Task: estimate the DFT-r2SCAN result for tetragonal CrNi₃Pt₁₂ (No. 123).
Answer: unsigned on-site spin magnetic moment (Cr, w/ SOC) 3.12 μ_B and unsigned on-site spin magnetic moment (Ni, w/ SOC) 1.03 μ_B

Q: What does DFT-r2SCAN give for rhombohedral Co₂NiIrGa₄ (No. 166)?
A: The unsigned on-site spin magnetic moment (Co, w/ SOC) is 1.33 μ_B.

Task: estimate the r2SCAN+U result for monoclinic NaYMnWO₆ (No. 4).
Answer: unsigned on-site spin magnetic moment (Mn, w/ SOC) 4.16 μ_B

Q: What does r2SCAN+U give for monoclinic KAcCoO₄ (No. 11)?
A: The unsigned on-site spin magnetic moment (Co, w/ SOC) is 2.95 μ_B and the unsigned on-site spin magnetic moment (O, w/ SOC) is 0.37 μ_B.

Q: What does DFT-r2SCAN give for KFeHfS3 (P21/m)?
A: The unsigned on-site spin magnetic moment (Fe, w/ SOC) is 2.61 μ_B.

Task: estimate the r2SCAN+U result for trigonal RaMn₂F₆ (No. 162).
Answer: unsigned on-site spin magnetic moment (Mn, w/ SOC) 4.27 μ_B and spin contribution to the total magnetic moment with SOC 10.00 μB per formula unit

Task: estimate the r2SCAN+U+rVV10 result for triclinic TlAgMnCl₅ (No. 2).
Answer: unsigned on-site spin magnetic moment (Ag, w/ SOC) 0.27 μ_B and unsigned on-site spin magnetic moment (Mn, w/ SOC) 4.34 μ_B

Task: estimate the DFT-r2SCAN result for monoclinic PuSeF (No. 11).
Answer: unsigned on-site spin magnetic moment (Pu, w/ SOC) 4.33 μ_B

Q: What does r2SCAN+U give for monoclinic Rb₂K₃PuO₆ (No. 12)?
A: The unsigned on-site spin magnetic moment (Pu, w/ SOC) is 1.18 μ_B and the spin contribution to the total magnetic moment with SOC is 0.97 μB per formula unit.

Q: What does r2SCAN+U give for cubic K₄CdNp₃O₁₂ (No. 229)?
A: The unsigned on-site spin magnetic moment (Np, w/ SOC) is 0.92 μ_B.

Task: estimate the DFT-r2SCAN result for monoclinic Ag₂SnF₇ (No. 15).
Answer: unsigned on-site spin magnetic moment (Ag, w/ SOC) 0.33 μ_B and spin contribution to the total magnetic moment with SOC 0.99 μB per formula unit

Q: What does DFT-r2SCAN give for Hf4MnCuP2 (Pm)?
A: The unsigned on-site spin magnetic moment (Mn, w/ SOC) is 2.65 μ_B and the spin contribution to the total magnetic moment with SOC is 2.38 μB per formula unit.

Q: What does DFT-r2SCAN give for rhombohedral Pb₆AmF₁₅ (No. 160)?
A: The unsigned on-site spin magnetic moment (Am, w/ SOC) is 5.34 μ_B and the spin contribution to the total magnetic moment with SOC is 5.83 μB per formula unit.

Q: What does r2SCAN+U+rVV10 give for monoclinic Cs₃TlV₂Br₉ (No. 12)?
A: The unsigned on-site spin magnetic moment (V, w/ SOC) is 2.22 μ_B.

Q: What does DFT-r2SCAN give for orthorhombic WFePt₂ (No. 47)?
A: The unsigned on-site spin magnetic moment (Fe, w/ SOC) is 3.14 μ_B.

Q: What does r2SCAN+U+rVV10 give for monoclinic PaTiCl₆ (No. 12)?
A: The unsigned on-site spin magnetic moment (Pa, w/ SOC) is 0.92 μ_B, the unsigned on-site spin magnetic moment (Ti, w/ SOC) is 1.49 μ_B and the spin contribution to the total magnetic moment with SOC is 2.93 μB per formula unit.